First-principles data

rev-vdW-DF2 run on 2H-tantalum ditelluride finished: cell volume (6 atoms) = 162.2 Å³, volume per atom = 27.04 Å³
SevenNet-0+D3(BJ) (machine-learned potential) run on SrTeO3 [P21/m] finished: unit cell volume (Z = 2) = 163.5 Å³